Computed values

Sr₂InBiP (P2₁/m) by r2SCAN+rVV10 → Bader partial charge averaged over Sr sites 1.42 e, Bader partial charge averaged over In sites 0.03 e, Bader partial charge averaged over Bi sites -1.17 e, Bader partial charge averaged over P sites -1.70 e
KTmMnTe₃ (Cmcm) by r2SCAN+rVV10 → Bader partial charge averaged over K sites 0.82 e, Bader partial charge averaged over Tm sites 1.79 e, Bader partial charge averaged over Mn sites 0.87 e, Bader partial charge averaged over Te sites -1.16 e
Tl2VBr4Cl2 (C2/m) by r2SCAN+U+rVV10 → Bader partial charge averaged over Tl sites 0.74 e, Bader partial charge averaged over V sites 1.81 e, Bader partial charge averaged over Br sites -0.55 e, Bader partial charge averaged over Cl sites -0.55 e
Ni₆Cu₃Zn (Cm) by r²SCAN → Bader partial charge averaged over Ni sites -0.06 e, Bader partial charge averaged over Cu sites 0.03 e, Bader partial charge averaged over Zn sites 0.28 e
Sc4NiGa12 (Im-3m) by r²SCAN → Bader partial charge averaged over Sc sites 1.45 e, Bader partial charge averaged over Ni sites -0.57 e, Bader partial charge averaged over Ga sites -0.44 e
BaC₈ (P6/mmm) by r²SCAN → Bader partial charge averaged over Ba sites 1.22 e, Bader partial charge averaged over C sites -0.15 e
manganese gallium sulfide (MnGa₂S₄) (P-42m) by r²SCAN → Bader partial charge averaged over Mn sites 1.23 e, Bader partial charge averaged over Ga sites 1.32 e, Bader partial charge averaged over S sites -0.97 e
SnBi₂ (C2/m) by r2SCAN+rVV10 → Bader partial charge averaged over Sn sites 0.11 e, Bader partial charge averaged over Bi sites -0.06 e
LaMg₂Ru (Pnma) by r²SCAN → Bader partial charge averaged over La sites 0.96 e, Bader partial charge averaged over Mg sites 1.28 e, Bader partial charge averaged over Ru sites -3.52 e
Bi₃Se₄ (C2/m) by r2SCAN+rVV10 → Bader partial charge averaged over Bi sites 1.02 e, Bader partial charge averaged over Se sites -0.76 e
Ir₂Te₂BrCl (Pmm2) by r2SCAN+rVV10 → Bader partial charge averaged over Ir sites -0.03 e, Bader partial charge averaged over Te sites 0.44 e, Bader partial charge averaged over Br sites -0.34 e, Bader partial charge averaged over Cl sites -0.49 e
BaSn(AsO₄)₂ (C2/m) by r²SCAN → Bader partial charge averaged over Ba sites 1.72 e, Bader partial charge averaged over Sn sites 2.69 e, Bader partial charge averaged over As sites 2.84 e, Bader partial charge averaged over O sites -1.26 e